Computed values

## MnSO₃ [P2₁/c]
r2SCAN+U results
avg. Bader charge (Mn): 1.61 e
avg. Bader charge (S): 2.59 e
avg. Bader charge (O): -1.40 e